First-principles data

[r2SCAN+rVV10] Fm-3m Rh(111) on P41212 SiO2(101): shortest distance across = 2.08 Å, interface dipole = -2.38 eV
[r2SCAN+rVV10] P61 In2Se3(10-10) on P3121 BiPO4(10-10): shortest distance across = 2.10 Å
[r2SCAN+rVV10] ScSi (010)/Sc2Te3 (001): shortest distance across = 2.78 Å, interface dipole = -1.86 eV
[r2SCAN+rVV10] Sb (0001)/Ca2SnO4 (010): shortest distance across = 2.13 Å, interface dipole = 1.70 eV